Computed values

compound  symmetry  case  experimental value  theory  remark  result
AgHg₂GaSe₄  I4̄2m, tetragonal  -  -  r2SCAN+rVV10  -  shortest Ga–Se bond length 2.41 angstrom; shortest Ag–Se bond length 2.64 angstrom; shortest Hg–Se bond length 2.66 angstrom
MnGaIrO₆  C2/c, monoclinic  -  -  r2SCAN+U  -  hull distance 135 meV atom⁻¹; density 7.39 g/cm^3; DFT+SOC formation energy -1.452 eV/atom
KLi₃PbO₄  P1̄, triclinic  -  -  DFT-r2SCAN  -  hull distance 0.0 meV atom⁻¹; cohesive energy 3.88 eV/atom; density 4.97 g/cm^3; DFT+SOC formation energy -1.659 eV/atom
RuZn5  P-62m  -  -  DFT-PBEsol  -  E_form -0.02 eV/atom
LaPdAgZn  R3m, rhombohedral  -  -  DFT-r2SCAN  -  resistivity–mean free path product along the worst axis 26.2 ×10⁻¹⁶ Ω m²
CaLaPtSi₃  Fmmm, orthorhombic  -  -  DFT-r2SCAN  -  ⟨q_Bader⟩(Ca) 1.45 e; ⟨q_Bader⟩(La) 1.54 e; ⟨q_Bader⟩(Pt) -1.82 e; ⟨q_Bader⟩(Si) -0.39 e
Ni₇Zn₆Ge₂  Fd3̄m, cubic  -  -  DFT-r2SCAN  -  real part of the dielectric function at 633 nm -6.0; imaginary part of the dielectric constant at a wavelength of 633 nm 11
Ca₂MgSb₂  Cmc2₁, orthorhombic  -  -  r2SCAN+rVV10  -  u_rms(Ca) along a at 298 K 0.109 angstrom; √⟨u_b²⟩ of Ca at 298 K 0.126 angstrom; 298 K rms displacement ⟨u_c²⟩^(1/2) of calcium atoms 0.158 angstrom; u_rms(Mg) along a at 298 K 0.103 angstrom; √⟨u_b²⟩ of Mg at 298 K 0.114 angstrom; 298 K rms displacement ⟨u_c²⟩^(1/2) of magnesium atoms 0.131 angstrom
double perovskite strontium magnesium molybdenum oxide  I4/m, tetragonal  Hᵢ  -  r2SCAN with HSE06 band edges  further charges may be stable  trap level E_t − E_v (+1/0) 2.83 eV; trap depth E_c − E_t (+1/0) 0.71 eV
monoclinic barium disilicate  -  Oᵢ  -  r2SCAN with HSE06 band edges  -  trap level E_t − E_v (−1/−2) 3.27 eV; trap depth E_c − E_t (−1/−2) 3.30 eV
Ni₃Pd₂Cu  C2/m, monoclinic  -  -  DFT-r2SCAN  -  density of states at the Fermi level 0.88 per eV per atom
barium chromate(VI)  I4₁/a, tetragonal  -  BaCrO4 (Pnma): formation enthalpy = -1428 kJ/mol, or -2.4667 eV/atom (298 K)  DFT-r2SCAN  -  E_form -2.56 eV/atom
B₃PAsSb  P3m1, trigonal  at a pressure of 4 GPa  -  GW (G₀W₀@PBEsol)  -  calculated energy gap 1.00 eV
MnNiAu  Imm2  -  -  DFT-r2SCAN  -  V_zz at the Mn nucleus 1.49 ×10²¹ V/m²; η_Q(Mn) 0.12; magnitude of the Mn quadrupole coupling constant 11.9 MHz; highest zero-field quadrupole resonance frequency of the Mn nuclei 3.55 MHz; V_zz at the Ni nucleus 3.16 ×10²¹ V/m²; η_Q(Ni) 0.38
Sc₂IrGa  P4/mmm, tetragonal  -  -  DFT-r2SCAN  -  DOS at E_F with SOC 0.40 per eV per atom
FrK₂TaO₄  I4̄2m, tetragonal  -  -  PET-MAD-S 1.6 (machine-learned potential)  -  minimum optical phonon frequency ω_min at the Γ point (imaginary modes negative) 49.95 cm⁻¹
Cu(001) on MgO(110) (rock salt structure)  -  -  -  r2SCAN+rVV10 with HSE06 band edges  -  electron barrier height 3.08 eV
Ge₆SSe₃Te₂  Pmm2, orthorhombic  -  -  SevenNet-0 (machine-learned potential)  -  volume 25.7 Å³ per atom
Hf3Ag2In3  Immm  -  -  DFT-r2SCAN  -  C_abs/V of a small sphere in water (400–700 nm) 13 μm²/μm³; C_abs/V of a small sphere in water (700–1350 nm) 4.8 μm²/μm³
InGaN2  R3m  at 8 GPa  -  DFT-r2SCAN  -  relative volume variation -4.428 %
CaTi₂O₅  Pbam, orthorhombic  La(Ca), in the growth regime where the defect forms most readily  -  r2SCAN with HSE06 band edges  further charges may be stable; Its formation energy is below zero at every Fermi level, so either the crystal takes up this defect in bulk, or a competing phase that would limit it isn't listed  charge-state +1 formation energy (E_F at the VB maximum) -4.08 eV; charge-state 0 formation energy (E_F at the VB maximum) -0.39 eV
ordered Cd₀.₁₂₅Hg₀.₁₂₅Zn₀.₇₅Se  P4̄2m, tetragonal  Sb(Zn) (site 1 of 3), 16.7% Sb-doped  -  DFT-HSE06  -  calculated largest energy gap near the Fermi level 1.351 eV; calculated HOMO-LUMO energy gap ΔE_HL 0.000 eV
Mo₀.₅W₀.₅Te₂/WSTe van der Waals heterostructure  -  -  -  r2SCAN+rVV10 with HSE06 band edges  this method failed a lab check: barrier for holes  VBO (WSTe relative to Mo₀.₅W₀.₅Te₂) 0.262 eV
Ti₅MoPt₄  P4/mmm, tetragonal  -  -  DFT-r2SCAN  -  magnetic moment per atom 0.00 Bohr magnetons per atom